According to r2SCAN+rVV10, CsRbIn2Te4 (space group P4/nbm) has a total magnetic moment of 0.00 μB/formula unit.
According to r2SCAN meta-GGA, Li2CdSnTe4 (space group I-4) has a total magnetic moment of 0.00 μB/formula unit.
According to r2SCAN meta-GGA, Sc4CO3 (space group I4/mmm) has a total magnetic moment of 0.00 μB/formula unit.
At the r2SCAN+D4 level, Hg3AlOF7 (space group Cm) shows a total magnetic moment of 0.00 μB/formula unit.
According to DFT (PBEsol), NbWTiO9 (space group P3m1) (remark: doubtful: the cell isn't fully relaxed) has a total magnetic moment of 0.32 μB/formula unit.
According to DFT-LDA, Rb3Cr3SeS5 (space group Cm) (remark: another spin order may be lower) has a total magnetic moment of 9.0 μB/formula unit.
At the r2SCAN+rVV10 level, YSbSe3 (space group P2_1/m) shows a total magnetic moment of 0.00 μB/formula unit.
At the r2SCAN+rVV10 level, LiTlMg2Zn4S8 (space group P-4) shows a total magnetic moment of 0.00 μB/formula unit.
According to HSE06 hybrid DFT, Co4Fe5Ge3O16 (space group C2) has a total magnetic moment of 24.00 μB/formula unit.
At the r2SCAN+rVV10 level, Mg2Cd3S5 (space group R3m) shows a total magnetic moment of 0.00 μB/formula unit.
At the r2SCAN meta-GGA level, LiTl4Cl5 (space group P4/m) shows a total magnetic moment of 0.00 μB/formula unit.
According to r2SCAN+rVV10, PdC (space group P-3) has a total magnetic moment of 0.00 μB/formula unit.
At the r2SCAN meta-GGA level, ZrV15P64 (space group C2) shows a total magnetic moment of 1.02 μB/formula unit.
At the r2SCAN+rVV10 level, FeSbO4 (space group I41md) shows a total magnetic moment of 0.00 μB/formula unit.
At the optB86b-vdW level, Ga2GeTe3 (space group R3m) shows a total magnetic moment of 0.00 μB/formula unit.
At the DFT-LDA level, Co2Cu (space group I4/mcm) (remark: another spin order may be lower) shows a total magnetic moment of 3.19 μB/formula unit.